First-principles data

Formula & Functional & Remark & Conduction band offset ΔE$_c$ (positive if lower in CuAlS$_2$) [eV] \\
\hline
F$\bar{4}$3m BeSe(110)/I$\bar{4}$2d CuAlS$_2$(110) & r2SCAN+rVV10 & this method missed its lab check & 0.10 \\